Computed values

| crystal | symmetry | lab value | method | result |
|---|---|---|---|---|
| rhombohedral Ca2SCl2 | R-3m, no. 166 | - | r2SCAN+rVV10 | energy above hull (E_hull) 21 meV per atom; E_coh per atom 4.68 eV atom⁻¹; ρ 2.38 g/cm^3 |
| rhombohedral potassium hexahydroxoplumbate(IV) (K2Pb(OH)6) | R-3, no. 148 | - | DFT-r2SCAN | energy above hull (E_hull) 0.0 meV per atom; E_coh per atom 3.64 eV atom⁻¹; ρ 3.94 g/cm^3; DFT+SOC formation energy -1.249 eV atom⁻¹ |
| LiCaMnF6 | C2/c | - | r2SCAN+U | energy above hull (E_hull) 23 meV per atom; ρ 3.23 g/cm^3 |
| orthorhombic potassium lead plutonium chloride (K2PbPuCl8) | Pmmm, no. 47 | - | r2SCAN+rVV10 | energy above hull (E_hull) 56 meV per atom; E_coh per atom 3.60 eV atom⁻¹; ρ 4.02 g/cm^3; DFT+SOC formation energy -1.988 eV atom⁻¹ |
| orthorhombic Ta2NbO7F | Cmmm, no. 65 | - | DFT-r2SCAN | energy above hull (E_hull) 11 meV per atom; E_coh per atom 7.01 eV atom⁻¹; ρ 7.33 g/cm^3; DFT+SOC formation energy -3.082 eV atom⁻¹ |
| triclinic C19H14NP | P-1, no. 2 | - | r2SCAN+rVV10 | energy above hull (E_hull) 214 meV per atom; E_coh per atom 5.30 eV atom⁻¹; ρ 1.34 g/cm^3 |
| C15H16N2O5S | P-1 | - | r2SCAN+rVV10 | energy above hull (E_hull) 245 meV per atom; E_coh per atom 4.87 eV atom⁻¹; ρ 1.49 g/cm^3 |
| trigonal potassium silver cerium fluoride (KAgCeF6) | P-3, no. 147 | - | DFT-r2SCAN | energy above hull (E_hull) 0.0 meV per atom; E_coh per atom 4.67 eV atom⁻¹; ρ 4.97 g/cm^3 |
| orthorhombic Pb4As2S6ICl | Pmn21, no. 31 | Pb4As2S6ICl (mutnovskite, Pnma): density 6.177 g/cm³ (calculated from X-ray cell) | r2SCAN+rVV10 | energy above hull (E_hull) 1 meV per atom; E_coh per atom 3.44 eV atom⁻¹; ρ 6.08 g/cm^3; DFT+SOC formation energy -0.532 eV atom⁻¹ |
| monoclinic bismuth iridium chloride (BiIrCl6) | C2, no. 5 | - | r2SCAN+rVV10 | energy above hull (E_hull) 40 meV per atom; E_coh per atom 3.21 eV atom⁻¹; ρ 4.80 g/cm^3; DFT+SOC formation energy -0.917 eV atom⁻¹ |
| trigonal Nb3SeBr6Cl | P3m1, no. 156 | - | r2SCAN+rVV10 | energy above hull (E_hull) 9 meV per atom; E_coh per atom 4.23 eV atom⁻¹; ρ 5.18 g/cm^3 |
| hureaulite (Mn5(HPO4)2(PO4)2·4H2O) | - | density 3.2 g/cm³ (hureaulite, specific gravity of natural mineral, some Fe for Mn) | r2SCAN+U | energy above hull (E_hull) 0.0 meV per atom; ρ 3.19 g/cm^3 |
| trigonal thallium lanthanum magnesium bromide (TlLaMgBr6) | P-31c, no. 163 | - | r2SCAN+rVV10 | energy above hull (E_hull) 81 meV per atom; E_coh per atom 3.66 eV atom⁻¹; ρ 4.45 g/cm^3; DFT+SOC formation energy -1.714 eV atom⁻¹ |
| C16H16O14U | P-1 | - | r2SCAN+rVV10 | energy above hull (E_hull) 121 meV per atom; E_coh per atom 5.24 eV atom⁻¹; ρ 2.56 g/cm^3; DFT+SOC formation energy -0.843 eV atom⁻¹ |
| triclinic LiRh(IO3)4 | P-1, no. 2 | - | r2SCAN+rVV10 | energy above hull (E_hull) 0.0 meV per atom; E_coh per atom 3.26 eV atom⁻¹; ρ 5.36 g/cm^3; DFT+SOC formation energy -0.610 eV atom⁻¹ |
| orthorhombic Sr2YCu2NiO7 | Ima2, no. 46 | - | r2SCAN+U | energy above hull (E_hull) 44 meV per atom; ρ 5.58 g/cm^3 |